DFT results

YPdIn (space group P-62m)
functional: r2SCAN meta-GGA
energy below which phonons contribute half of the electrical resistivity at 77 K: 11 meV

YRhBi2 (space group I4/mmm)
functional: r2SCAN+rVV10
magnetic moment: 0.12 μB per atom

GeSiO4 (space group I-4)
functional: an optimally tuned hybrid (PBE-based, with a spin-orbit correction)
min. direct gap minus E_g (optimally tuned hybrid DFT): 0.09 eV

MgSnSe2 (space group R-3m)
functional: r2SCAN meta-GGA
E_above_hull: 89 meV atom⁻¹
cohesive energy: 3.38 eV/atom
mass per unit volume: 5.16 g cm⁻³
heat of formation with spin-orbit effects included: -0.868 eV/atom

NdCoSiF (space group P4/nmm)
functional: r2SCAN meta-GGA
formation enthalpy: -1.89 eV/atom

olivine-type CaYGaO4, electron carriers
functional: HSE06 with spin–orbit coupling
Seebeck coefficient S at T = 900 K and doping concentration 1e+18 cm⁻³: -534 μV/K
Seebeck coefficient S at T = 900 K and doping concentration 1e+19 cm⁻³: -337 μV/K
Seebeck coefficient S at T = 900 K and doping concentration 1e+20 cm⁻³: -156 μV/K

La5RuSn2 (space group Pbam), (010) facet, La termination above Sn
functional: r2SCAN meta-GGA
direction-averaged surface stress (tensile positive): 0.3 N/m

C12H15Cl2O4P (space group P2_1)
functional: r2SCAN+rVV10
electron occupation of the 2p subshell per oxygen atom: 4.7
VBM-referenced center of mass of the occupied O 2p partial DOS: -3.50 eV
electron occupation of the 3p subshell per chlorine atom: 5.0
VBM-referenced center of mass of the occupied Cl 3p partial DOS: -2.87 eV

AcBrCl2 (space group Pm)
functional: r2SCAN+rVV10
effective mass of electrons: 0.81 mₑ

Zr6C2N (space group P-31m)
functional: r2SCAN meta-GGA
unscreened Drude plasma energy: 3.21 eV
smallest principal Drude plasma energy ħω_p: 2.74 eV
lowest volume plasmon energy E_p: 16.51 eV
solar absorptance of an opaque sample: 53 %
daylight transmittance of a 10 nm film: 38 %
energy width ΔE of the hyperbolic window: 0.00 eV

HfCuSn (space group P6_3mc)
functional: r2SCAN meta-GGA
average net Bader charge per Hf atom: 1.29 e
average net Bader charge per Cu atom: -0.58 e
average net Bader charge per Sn atom: -0.72 e

Cs2U3(HPO3)4(PO4)2 (space group C2/m)
functional: r2SCAN+U
energy separation to the next valence band of the same spin: 0.00 eV
energy separation between the spin-up and spin-down valence-band maxima: 1.78 eV

BiCoMn2O6 (space group C2221)
functional: r2SCAN+U+rVV10
remark: the magnetic order is undecided
magnetic moment: 0.60 μB per atom

CsTlSnSe3 (space group C2/m)
functional: r2SCAN+rVV10
cesium electric field gradient (V_zz): 5.60 ×10²¹ V/m²
EFG asymmetry parameter η at the Cs site: 0.30
unsigned quadrupole coupling constant (QCC) of Cs: 0.465 MHz
highest zero-field quadrupole resonance frequency of the Cs nuclei: 0.099 MHz
thallium electric field gradient (V_zz): 11.8 ×10²¹ V/m²
EFG asymmetry parameter η at the Tl site: 0.81

cubic VH2(111) on a TiO2(101) (I4_1/amd) substrate
functional: r2SCAN+rVV10 with HSE06 band edges
remark: this method failed a lab check: a barrier's change between two metals on one substrate
barrier height Φ_Bn: 0.237 eV
barrier height Φ_Bp: 3.36 eV

Ca3Si5 (space group Fdd2)
functional: r2SCAN meta-GGA
R at λ = 450 nm: 42 %
R at λ = 550 nm: 43 %
R at λ = 633 nm: 44 %
R at λ = 650 nm: 44 %